AgCd2AlS4 (I-42m) by DFT (PBEsol) (remark: without LO-TO splitting) => highest phonon wavenumber at q = 0 (without LO–TO splitting) 423 cm⁻¹
Na4Ge2Se5 (P-1), (001) slab, top layer half a plane of Na, then Se, from the bulk band edges by hybrid DFT (HSE06) => surface electron affinity (EA) 2.40 eV
MgGaB4 (P6/mmm) by RPA@r2SCAN => formation energy per atom 0.08 eV atom⁻¹
CoSi2 (110)/monolayer MoS2 by r2SCAN+rVV10 => rigid work of separation 0.569 J m-2, interfacial spacing 2.51 Å, contact work function 5.01 eV, E_vac(with sheet) − E_vac(without sheet) -0.231 eV
Na3OCl (Pm-3m), O vacancy, in the growth that favours it most by r2SCAN with HSE06 band edges (remark: further charges may be stable) => ΔHf (EF = E_VBM + Eg/2) 0.30 eV
Sr2Pt4SnBi3 (P-4m2) by r2SCAN+rVV10 => interband contribution to ε2 at 0.5 eV 66, interband contribution to ε2 at 0.75 eV 43, interband contribution to ε2 at 1 eV 22, interband contribution to ε2 at 1.25 eV 18, interband contribution to ε2 at 1.5 eV 17, interband contribution to ε2 at 2 eV 16
BaZn2Al3 (P6/mmm) by DFT (r2SCAN) => shear modulus 39.6 GPa, E-modulus 97.4 GPa, Poisson coefficient 0.23, ρ_calc 4.65 g cm⁻³, bulk modulus −V(∂P/∂V) 59.6 GPa, universal anisotropy factor AU 0.06
HfB2/InGaAs2 (001) interface by DFT (r2SCAN) => interfacial energy σ 2.04 J m-2
RbBa2PuO6 (P21/c) by r2SCAN+U => Vzz(Rb) -4.70 ×10²¹ V/m², (Vxx − Vyy)/Vzz at the Rb site 0.33, absolute value of the nuclear quadrupole coupling constant of rubidium 15.2 MHz, position of the highest-frequency peak in the rubidium NQR spectrum 7.71 MHz, Vzz(Ba) 10.2 ×10²¹ V/m², (Vxx − Vyy)/Vzz at the Ba site 0.87
cesium peroxydisulfate (P21/c) by DFT (r2SCAN) => theoretical Eg 4.58 eV
MoSiC2 (R3m) by DFT (PBEsol) => DOS near EF (about ±0.4 eV) 0.401 states/eV per atom
Ag2SnSiTe4 (Fmm2), (110) slab, top layer Te, then Te and Ag2SnSi by r2SCAN+rVV10 => surface energy per unit area 0.33 J m-2
Fe3Pd4Pt (Pmma) by DFT (r2SCAN) => iron 3d density of states at the Fermi energy per eV per iron atom 0.47, palladium 4d density of states at the Fermi energy per eV per palladium atom 0.21, platinum 5d density of states at the Fermi energy per eV per platinum atom 0.32
Ca5Ir2Bi (I4/mcm) by DFT (r2SCAN) => σ_abs/V for a small spherical nanoparticle in water at λ = 400–700 nm 16 μm²/μm³, σ_abs/V for a small spherical nanoparticle in water at λ = 700–1350 nm 9.2 μm²/μm³
lead(II) titanate (P2/c) by G₀W₀@r2SCAN (with r2SCAN's spin-orbit coupling added) => theoretical lowest direct G₀W₀ quasiparticle gap including SOC 4.78 eV, theoretical minimum direct gap minus fundamental gap from G0W0 with spin-orbit coupling 0.23 eV
NaCo(HCO2)3 (C2) by r2SCAN+U => absolute value of the nuclear quadrupole coupling constant of cobalt 96.5 MHz, position of the highest-frequency peak in the cobalt NQR spectrum 20.2 MHz